When L12 VPd₃ (+4.5% strain along [001], no Poisson relaxation) is calculated with WC, the mean density of states in a window of roughly ±0.2 eV centred on EF is 1.269 states/eV per atom, the spin polarization near EF is 85.55 % and the maximum local spin moment is 1.389 μB.
We ran r2SCAN on La₅Zn₄Al [P4/mmm] and found that its bulk modulus K is 49 GPa.
We ran r2SCAN on Y₃BiS₆ [P2₁/m] (remark: has imaginary modes) and found that its high-frequency dielectric constant ε∞ is 7.45, its refractive index n is 2.73, its double refraction is 0.166, its reflectance R (hν < Eg) is 0.215, its electronic part of the polarisability (αel) is 39.2 Å³ per formula unit and its highest polar longitudinal optical phonon frequency is 349 cm⁻¹.
When BaYTl₂ (001) [P4/mmm] is calculated with r2SCAN, the surface energy γ is 0.60 J/m^2.